- Fe5GaAl2 (space group I4/mmm): DFT-r2SCAN density ρ 6.67 g cm⁻³, crystal binding energy relative to isolated atoms 4.28 eV atom⁻¹
- La2CuGa3Al4 (space group #115): DFT-r2SCAN density ρ 5.51 g cm⁻³
- SrAl(PO4)2 (space group #164): DFT-r2SCAN (remark: elastically unstable) density ρ 3.37 g cm⁻³
- wurtzite GaN: DFT-r2SCAN density ρ 6.11 g cm⁻³, E_compound − E_competing phases -646 meV per atom, crystal binding energy relative to isolated atoms 4.47 eV atom⁻¹; vs lab value: density = 6.1 g/cm³ (hexagonal, 293 K), cohesive energy = 4.48 eV per atom
- La2TaN3 (space group C2/c): DFT-r2SCAN density ρ 8.35 g cm⁻³, E_compound − E_competing phases 9 meV per atom, crystal binding energy relative to isolated atoms 6.54 eV atom⁻¹, density of states at the Fermi level 0.15 per eV per atom
- Na4AgPO4 (space group P21/c): DFT-r2SCAN density ρ 3.28 g cm⁻³, E_compound − E_competing phases 73 meV per atom, crystal binding energy relative to isolated atoms 4.03 eV atom⁻¹, density of states at the Fermi level 0.06 per eV per atom
- ZrMnGe (space group P-62m): DFT-PBEsol density ρ 7.563 g cm⁻³, average nearest-neighbor distance 2.588 Å, lattice parameter a 6.635 Å, c 3.780 Å, mean bond length between the Zr site and its 11 nearest neighbours 2.898 Å
- a-Si0.12Te0.88: r2SCAN+rVV10 (remark: a learned potential made the glass) density ρ 5.26 g cm⁻³
- Cd3Zn12VSe16 (space group #160): DFT-r2SCAN density ρ 5.27 g cm⁻³, E_compound − E_competing phases 48 meV per atom, crystal binding energy relative to isolated atoms 2.86 eV atom⁻¹
- TaSn2Se4Te2 (space group P3m1): r2SCAN+D3(BJ) density ρ 6.787 g cm⁻³, average nearest-neighbor distance 2.772 Å, lattice parameter a 3.737 Å, c 20.02 Å, mean bond length between the Sn site and its 6 nearest neighbours 2.755 Å
- Cu4HF3 (space group #221): DFT-HSE06 density ρ 5.814 g cm⁻³, average nearest-neighbor distance 2.234 Å, lattice parameter a 4.468 Å, mean bond length between the Cu site and its 6 nearest neighbours 2.234 Å
- (SF3)(BF4) (space group P23), no spin: r2SCAN+rVV10 density ρ 2.23 g cm⁻³, crystal binding energy relative to isolated atoms 4.06 eV atom⁻¹
- GdTa7O19 (space group #188): DFT-r2SCAN density ρ 8.60 g cm⁻³, E_compound − E_competing phases -7 meV per atom, crystal binding energy relative to isolated atoms 7.41 eV atom⁻¹
- C36H34O2 (space group #2): r2SCAN+rVV10 density ρ 1.32 g cm⁻³
- Sb4Si3O12 (space group #5): DFT-r2SCAN density ρ 3.87 g cm⁻³, E_compound − E_competing phases 63 meV per atom, crystal binding energy relative to isolated atoms 5.15 eV atom⁻¹
- LaZnNiFeO6 (space group #8): r2SCAN+U density ρ 6.48 g cm⁻³
- SeO2 (space group #9): r2SCAN+rVV10 (remark: elastically unstable) density ρ 3.97 g cm⁻³; vs lab value: SeO2 (selenolite, P42/mbc): density = 4.16 g/cm³ (calculated from X-ray cell)
- Hf2PtN (space group #63): DFT-r2SCAN density ρ 15.70 g cm⁻³, E_compound − E_competing phases 118 meV per atom, crystal binding energy relative to isolated atoms 7.25 eV atom⁻¹, density of states at the Fermi level 0.60 per eV per atom
- Ca2BiFeS5 (space group Pnma): r2SCAN+rVV10 density ρ 4.11 g cm⁻³, E_compound − E_competing phases 127 meV per atom, crystal binding energy relative to isolated atoms 4.29 eV atom⁻¹
- ZrSe2 (space group #166): r2SCAN+D4 density ρ 5.15 g cm⁻³, E_compound − E_competing phases 8 meV per atom; vs lab value: ZrSe2 (hexagonal, P-3m1): density = 5.48 g/cm³
- Ta3C2S2 (space group #164): DFT-r2SCAN density ρ 10.19 g cm⁻³, E_compound − E_competing phases 68 meV per atom, crystal binding energy relative to isolated atoms 7.33 eV atom⁻¹, density of states at the Fermi level 0.50 per eV per atom
- In3SeS4 (space group #8): DFT-r2SCAN density ρ 4.40 g cm⁻³, E_compound − E_competing phases 92 meV per atom, crystal binding energy relative to isolated atoms 3.31 eV atom⁻¹, density of states at the Fermi level 0.12 per eV per atom
- CaPb3Se4 (space group #65): r2SCAN+rVV10 density ρ 7.17 g cm⁻³, E_compound − E_competing phases 15 meV per atom, crystal binding energy relative to isolated atoms 3.86 eV atom⁻¹
- Ba2Ca2Mg3Cd (space group #69), 1/1 SL: DFT-r2SCAN density ρ 3.175 g cm⁻³, average nearest-neighbor distance 3.575 Å, lattice parameter a 7.982 Å, b-axis lattice constant 11.87 Å, c 11.93 Å, mean interatomic distance between barium and its 8 nearest neighbouring atoms 3.582 Å
- Hf4AuC2S (space group #187): DFT-r2SCAN density ρ 12.8 g cm⁻³
- Mg4ZnO5 (space group #87): DFT-r2SCAN density ρ 4.30 g cm⁻³, E_compound − E_competing phases 17 meV per atom, crystal binding energy relative to isolated atoms 4.94 eV atom⁻¹
- a-LaAlOxNy (La:Al = 52:48, O:N = 82:18): r2SCAN+rVV10 (remark: a learned potential made the glass) density ρ 5.02 g cm⁻³
- W0.68Ta0.21Si0.11 metallic glass: DFT-r2SCAN (remark: a learned potential made the glass) density ρ 16.8 g cm⁻³
- CsCo2F6 (space group #141): r2SCAN+U density ρ 4.39 g cm⁻³
- a-Ge0.4As0.21Te0.39: r2SCAN+rVV10 (remark: a learned potential made the glass) density ρ 5.38 g cm⁻³
- Y3Pd20Si6 (space group #225): DFT-r2SCAN density ρ 9.34 g cm⁻³, E_compound − E_competing phases -36 meV per atom, crystal binding energy relative to isolated atoms 5.05 eV atom⁻¹, density of states at the Fermi level 0.37 per eV per atom
- a-Ge0.12As0.31Sb0.09Se0.48: r2SCAN+rVV10 (remark: a learned potential made the glass) density ρ 4.60 g cm⁻³